Calculated properties

Formula, Symmetry, Theory, Result
InTiZnGa, Pmmm, DFT (PBEsol), unit cell volume 65.55 Å³; number of atoms in the cell 4; volume per atom 16.39 Å³
tetragonal Tl5AgO2Te, P4/mmm, TPSS, conventional cell volume (9 atoms) 269.1 Å³
monoclinic Li4NiGeO6, C2, r2SCAN+U, cell volume 195.4 Å³; number of formula units Z 2; volume per atom 8.140 Å³
tetragonal CdZnSi2P4, I-4, r2SCAN meta-GGA, unit-cell volume 321.1 Å³; number of formula units Z 2; volume per atom 20.07 Å³